Calculated properties

Crystal; Symmetry; System; Method; Density of states within about 0.4 eV of the Fermi energy [states/eV per atom]
AgAl5; P-3m1; Pb substitutional on Al (site 1 of 3), 1 in 20; r2SCAN+rVV10; 0.364